Calculated properties

rhombohedral Na2InBiI6 in R3, (0001) in-plane biaxial strain of +1% | CHGNet 0.3.0 (machine-learned potential) | volume: 44 Å³ per atom
rhombohedral In3Ga2N5 in R3m | DFT-r2SCAN | density: 6.623 g/cm³ | mean distance to the nearest neighbour: 2.025 Å | lattice constant a: 3.391 Å | lattice constant c: 41.84 Å | mean distance from the N site to its 4 nearest neighbours: 2.084 Å
monoclinic C12H14I2N2 in P21/c | DFT-HSE06 | calculated least direct gap: 1.96 eV | calculated band gap with spin-orbit coupling: 1.73 eV | calculated least direct gap with spin-orbit coupling: 1.76 eV
WPt3 in I4/mmm, at 5 GPa | optB86b-vdW | density of states within about 0.2 eV of the Fermi level: 0.699 states/eV per atom | mean Fermi velocity: 4.233 10⁵ m/s
In2Al3P3As2 in R3m, on the lattice of In2Ga3P3As2 | rev-vdW-DF2 | calculated smallest direct gap: 0.953 eV
Sr2Mg2Ag in C2/c | DFT-r2SCAN | elastic constant (C11): 36.3 GPa | elastic constant (C12): 20.7 GPa | elastic constant (C13): 20.1 GPa | elastic constant (C22): 39.7 GPa | elastic constant (C23): 18.8 GPa | elastic constant (C33): 42.8 GPa
triclinic NiVF6 in P-1 | r2SCAN+U | highest phonon frequency: 729 cm-1 | highest longitudinal phonon frequency at gamma: 729 cm-1 | mean phonon frequency: 309 cm-1 | Debye temperature of the mean phonon frequency: 593 K | widest phonon gap: 31 cm-1 | zero point energy: 57.5 meV/atom
monoclinic Cu4ScInAl2S4Se4 in C2, (100) in-plane biaxial strain of +2% | DFT-r2SCAN | volume: 22 Å³ per atom
monoclinic Nb2P4O15 in P21, F_O, at (0.16, 0.21, 0.32), Wyckoff 2a | r2SCAN with HSE06 band edges (remark: further charges may be stable) | transition level above valence band (+1/0): 3.88 eV
manganoquadratite (AgMnAsS3) | DFT-r2SCAN | Neel temperature: 105 K | mean field temperature: 193 K | Curie Weiss temperature: -247 K | magnon bandwidth: 22 meV | fastest magnon speed: 12 km/s | slowest magnon speed: 1.5 km/s
Bi2MoO6 in Pca21, Mo 3d5/2 core level | DFT-HSE06 | binding energy from the valence band top: 229.08 eV
tetragonal Zn2Cd2SSeTe2 in P-4, periodic 2/2 multilayer | DFT-HSE06 | density: 5.374 g/cm³ | mean distance to the nearest neighbour: 2.536 Å | lattice constant a: 6.047 Å | lattice constant c: 12.20 Å | mean distance from Zn to its 4 nearest neighbours: 2.559 Å | mean distance from Cd to its 4 nearest neighbours: 2.707 Å
tetragonal Sc4ZrZn in P4/mmm | DFT-r2SCAN | states at the Fermi level per eV per atom of its element (Sc 3d): 1.11 | states at the Fermi level per eV per atom of its element (Zr 4d): 1.04 | states at the Fermi level per eV per atom of its element (Zn 3d): 0.020
Nb3Be2Ge2 in Immm | DFT-PBEsol | net moment: 0.0 μB per atom
YTaGe in I4/mmm | DFT-r2SCAN | mean Bader basin volume (Y): 17.1 Å³ | mean Bader basin volume (Ta): 18.6 Å³ | mean Bader basin volume (Ge): 27.6 Å³
ErPtSb in F-43m | r2SCAN + spin-orbit coupling (remark: The undoped crystal's own electrons and holes change the coefficient by 10 μV/K or more up to 10¹⁸ per cm³ at 300 K, up to 10¹⁹ at 600 K and up to 10¹⁹ at 900 K, and the second set's often at heavier doping and lower temperature too. Those values hang on the gap, and on giving electrons and holes the same relaxation time. In the DFT code and without spin-orbit coupling, HSE06 gives these bands a gap of 0.67 eV) | undoped conductivity over relaxation time (300 K): 0.074 ×10¹⁸ per Ω m s | undoped conductivity over relaxation time (600 K): 0.42 ×10¹⁸ per Ω m s | undoped conductivity over relaxation time (900 K): 1.3 ×10¹⁸ per Ω m s